When orthorhombic ClHO3Pb3 (Pmc21) is calculated with r²SCAN+rVV10, the electron mass within layers is 0.49 m_e, the electron density of states mass is 0.53 m_e, the effective density of conduction states at 300 K is 9.7e+18 per cm³, the distance to the next conduction band is 0.56 eV, the hole mass is 2.4 m_e and the hole mass within layers is 5.1 m_e.
We ran r²SCAN+rVV10 on monoclinic I4SrYb (P2/m) and found that its electron mass within layers is 0.48 m_e, its electron density of states mass is 0.76 m_e, its effective density of conduction states at 300 K is 1.7e+19 per cm³, its distance to the next conduction band is 0.13 eV, its hole density of states mass is 49 m_e and its effective density of valence states at 300 K is 8.6e+21 per cm³.
When GeAsS (Pnna) is calculated with r²SCAN+rVV10, the electron mass within layers is 0.53 m_e, the electron density of states mass is 1.3 m_e, the effective density of conduction states at 300 K is 3.8e+19 per cm³, the distance to the next conduction band is 0.00 eV, the hole mass is 1.2 m_e and the hole mass within layers is 1.3 m_e.
When monoclinic Br2N2Pb (C2/m) is calculated with r²SCAN+rVV10, the electron mass within layers is 0.35 m_e, the electron density of states mass is 0.93 m_e, the effective density of conduction states at 300 K is 2.2e+19 per cm³, the distance to the next conduction band is 1.44 eV, the hole mass is 3.1 m_e and the hole mass within layers is 2.1 m_e.